DFT results

tetragonal SrZrAu₂ (P4/mmm) | r2SCAN+SOC | density of states within about 0.2 eV of the Fermi energy 0.725 states/eV per atom | Fermi-surface average of vF 3.690 10⁵ m/s